First-principles data

Crystal	Symmetry	Theory	Result
TaNbO5	Cc	r²SCANh	unit-cell volume 334.0 Å³; number of formula units Z 4; volume per atom 11.93 Å³
HfNbN2	R-3m	DFT (PBEsol)	unit-cell volume (hexagonal axes) 261.8 Å³; number of formula units Z 6
PdNiGeSi	Pmn21	PET-OMat-S (machine-learned potential)	unit-cell volume 115.4 Å³; number of formula units Z 2
TaSn	P-3m1	r2SCAN meta-GGA	unit-cell volume 2124 Å³; number of formula units Z 40
YbZrS3	R-3	r²SCAN+rVV10	unit-cell volume (hexagonal axes, 30 atoms) 690.0 Å³; volume per atom 23.00 Å³
PdSi6	P21/m	r2SCAN meta-GGA	unit-cell volume (Z = 10) 1327 Å³
PtPS	P213	r2SCAN meta-GGA	unit-cell volume (Z = 4) 199.4 Å³
CaAuAl	P-62m	r2SCAN meta-GGA	unit-cell volume 191.5 Å³; number of atoms in the cell 9
KNiS2	C2/c	DFT (PBE)	unit-cell volume (16 atoms) 378.5 Å³
HoNiGa4	Cmcm	r2SCAN meta-GGA	unit-cell volume 398.2 Å³; number of formula units Z 4; volume per atom 16.59 Å³
Sc3HfCd4	P4/mmm	HSE06 hybrid DFT	unit-cell volume (Z = 1) 174.2 Å³
2H-ZnS	-	Stillinger-Weber (force field)	unit-cell volume (4 atoms) 78.99 Å³